Calculated properties

formula; symmetry; method; remark; result
VAu4; I4/m; r²SCAN; not the ground state; "unit-cell volume 169.3 Å³; number of formula units Z 2"
RhRu2; P-3m1; GGA-PBE; -; cell volume (3 atoms) 41.77 Å³
Hf5Fe4Zn; P4/mmm; r²SCAN; -; "volume of the conventional unit cell 159.9 Å³; number of atoms in the cell 10"
Ta4Mn3Ru; Pmmm; r²SCAN; -; unit-cell volume (8 atoms) 116.2 Å³
BaZrSnO5; Cm; r²SCAN; -; "volume of the unit cell 1635 Å³; number of formula units Z 14; volume per atom 14.60 Å³"
Sr2Pt2Sn; C2/c; r²SCAN; -; "volume of the conventional unit cell (20 atoms) 501.4 Å³; volume per atom 25.07 Å³"
BiSbTe2Br2; Pm; MACE-MPA-0+D3(BJ) (machine-learned potential); -; "unit cell volume 205.4 Å³; number of formula units Z 1"
Ti8O15; C2/m; r²SCAN; -; "unit cell volume 524.9 Å³; number of formula units Z 2"